1. BaK₂MnS₄ (I-42m): DFT (PBE) conventional cell volume (16 atoms) 449.4 Å³
2. vanadium(II) chloride (VCl₂) (C2/m): PBE+D3(BJ) cell volume V (Z = 2) 120.9 Å³
3. AlGaN₂ (Pca2₁): MACE-MPA-0 (machine-learned potential) volume of the unit cell 178.9 Å³, number of formula units Z 4, volume per atom 11.18 Å³
4. SrNiAuGa (R3m): DFT (r2SCAN) cell volume (hexagonal axes) 259.1 Å³, number of atoms in the cell 12, volume per atom 21.59 Å³
5. AgCu₃Pd₆Sr₂ (P-6m2): DFT (PBEsol) unit cell volume (Z = 1) 211.0 Å³
6. NaPd₃Tl₅ (P6/mmm): DFT (r2SCAN) cell volume 218.4 Å³, number of atoms in the cell 9
7. YMn2GeC (Cmcm): DFT (r2SCAN) unit cell volume 300.8 Å³, number of atoms in the cell 20
8. ordered SbTeSe₀.₅S₀.₅ (P-1): DFT (r2SCAN) (remark: doubtful: this method may have relaxed the cell to another structure than the given one) unit cell volume (12 atoms) 386.1 Å³
9. ordered Mg₀.₂₅Cd₀.₂₅Hg₀.₂₅Zn₀.₂₅S (P3): DFT (PBEsol) cell volume (24 atoms) 550.7 Å³
10. Ga5P2As3 (I-4m2): vdW-DF2 unit-cell volume 488.9 Å³, number of atoms in the cell 20
11. BaFSbSe₂ (P2₁/c): SevenNet-0+D3(BJ) (machine-learned potential) cell volume V (20 atoms) 529.1 Å³
12. Cl₃FeK (Pnma): DFT (PBE) cell volume V 494.6 Å³, number of atoms in the cell 20
13. orthorhombic perovskite barium titanate: PET-OMat-S+D3(BJ) (machine-learned potential) volume of the conventional unit cell 131.4 Å³, number of atoms in the cell 10
14. magnesium scandium selenide (MgSc₂Se₄) (I-4): LAK unit-cell volume 424.6 Å³, number of formula units Z 2
15. ordered Al₀.₅In₀.₂₅Ga₀.₂₅Te (I222): DFT (PBEsol) cell volume V 436.8 Å³, number of atoms in the cell 16
16. Ga5AlN6 (Cm): DFT (PBE) unit cell volume (Z = 2) 277.7 Å³, volume per atom 11.57 Å³
17. CNNbTi (P-6m2): DFT (PBEsol) unit-cell volume (8 atoms) 84.77 Å³
18. AgCu₃K₄ (Pmm2): DFT (PBEsol) volume of the unit cell (8 atoms) 253.1 Å³, volume per atom 31.64 Å³
19. Nb₂S (C2/m): DFT (r2SCAN) unit cell volume 423.8 Å³, number of atoms in the cell 24, volume per atom 17.66 Å³
20. Ba2MgWO6 (I4/mmm): DFT (r2SCAN) unit cell volume 267.1 Å³, number of atoms in the cell 20
21. titanium dioxide (TiO₂) (P4₂/nmc): MACE-MPA-0 (machine-learned potential) unit-cell volume (6 atoms) 62.83 Å³
22. Si4SnGe3 (P21/m): DFT (PBE) conventional cell volume 375.9 Å³, number of atoms in the cell 16
23. ordered SnSe₀.₄Te₀.₆ (R-3m): DFT (LDA) unit cell volume (hexagonal axes, 30 atoms) 846.4 Å³
24. OsSSb (P2₁/c): DFT (LDA) unit cell volume (Z = 4) 214.5 Å³